First-principles data

ThTlNaCl6 (P-31c, No. 163); r²SCAN+rVV10; nearest neighbours (Th–Cl): 2.69 Å; nearest neighbours (Na–Cl): 2.78 Å; nearest neighbours (Tl–Cl): 3.16 Å
FrAs4O6At (P6/mmm, No. 191); r²SCAN+rVV10; distance to the next valence band: 1.23 eV
Mo3VFeMgO14 (P2_1, No. 4); r²SCAN+U; largest longitudinal piezoelectric strain coefficient: 2.8 pC/N; largest longitudinal piezoelectric stress coefficient: 0.27 C/m²; largest transverse coefficient e31,f of a clamped film: 0.19 C/m²; hydrostatic piezoelectric coefficient: 0.3 pC/N; least principal strain coefficient in a field along the polar axis: -2.0 pC/N; largest piezoelectric shear coefficient: 3.9 pC/N
GaGeAsSe (P3m1, No. 156); r²SCAN+rVV10 shifted to the HSE06 gap; refractive index at long wavelengths: 3.07; electronic permittivity: 9.41; refractive index at 589 nm: 3.52; birefringence at long wavelengths: 0.099; birefringence at 589 nm: 0.145; onset of direct absorption at 1 per μm: 1.44 eV
3R-WSe2, As_Se center, at (0, 0, 0.25), Wyckoff 3a; r²SCAN+rVV10 with HSE06 band edges; transition level above valence band (0/-1): 0.09 eV; transition level below conduction band (0/-1): 1.45 eV
AgErGe (P-62m, No. 189), free carriers (electrons); HSE06; Seebeck coefficient at 900 K (doping 1e+18 per cm³): -12 μV/K; Seebeck coefficient at 900 K (doping 1e+19 per cm³): -13 μV/K; Seebeck coefficient at 900 K (doping 1e+20 per cm³): -20 μV/K; Seebeck coefficient at 900 K (doping 1e+21 per cm³): -41 μV/K
KB3S5 (P1), +2.4% uniaxial strain along [010]; r²SCAN+D3(BJ); energy relative to the unstrained cell: 4.658 meV/atom; uniaxial stress, positive in tension: 3.105 GPa
VMo, (001) film, about 12 Å thick ({100} on the underlying cubic axes), with Cr for the outermost Mo; SOGGA (remark: doubtful); work function: 3.78 eV